formula  symmetry  theory  result
Zn13K2S14  P-4m2  r²SCAN  cell volume (29 atoms) 587.0 Å³; volume per atom 20.24 Å³
Co2MnW  Fm-3m  r²SCAN  unit cell volume 202.7 Å³; number of formula units Z 4
Ba4SbTe2Br  I4/mmm  MS1  volume of the unit cell (Z = 2) 701.4 Å³
CuInO  Cmme  LDA  conventional cell volume 194.6 Å³; number of formula units Z 4
FeBaTe3  Pca21  r²SCAN  volume of the conventional unit cell (Z = 16) 2650 Å³
LiBaInP2  C2/m  GGA-PBE  volume of the unit cell (Z = 4) 502.2 Å³
Ti2Hf  P6/mmm  r²SCAN  unit-cell volume (3 atoms) 57.42 Å³
Ca3Mg5Si8O24  P1  r²SCAN  unit cell volume (Z = 1) 436.4 Å³; volume per atom 10.91 Å³